[r2SCAN] (100)-oriented rock-salt indium arsenide surface: surface formation energy = 0.42 J m-2 [measured: InAs (F-43m): surface energy 0.43 J/m² (single crystal, (110) face, indentation)]
[r2SCAN] RbIn2BiI6 (R3): min. optical phonon freq. at Γ (imag. as negative) = 22.43 cm^-1
[r2SCAN+SOC] ScZr7 (Immm): computed electronic band gap = 0.00 eV
[LDA] Ba3Ta2TiO9 (P-3m1), neutral Ta monovacancy, 45-atom cell: near-Fermi-level density of states (DOS, window half-width ≈ 0.4 eV) = 0.145 states/eV per atom
[r2SCAN+U+rVV10] RbLiFe2Cl8 (C2/m): hull distance = 26 meV atom⁻¹, D_calc = 2.48 g/cm3
[r2SCAN] V5Ga (Cmmm): V 3d partial density of states at the Fermi level per eV per V atom = 0.87, Ga 4s partial density of states at the Fermi level per eV per Ga atom = 0.013, Ga 4p partial density of states at the Fermi level per eV per Ga atom = 0.11
[rigid-ion Morse (force field)] SnGeO4 (Pmmm), +4.5% uniaxial strain along [100]: average volume per atom = 10.9 Å³ per atom
[r2SCAN+rVV10] C18H24Cl2N4O2 (P-1): main component Vzz of the EFG tensor at O = -13.7 ×10²¹ V/m², O quadrupolar asymmetry parameter ηQ = 0.81, magnitude of the O quadrupole coupling constant = 8.49 MHz, maximum oxygen nuclear quadrupole resonance (NQR) frequency = 2.32 MHz, main component Vzz of the EFG tensor at Cl = 0.87 ×10²¹ V/m², Cl quadrupolar asymmetry parameter ηQ = 0.51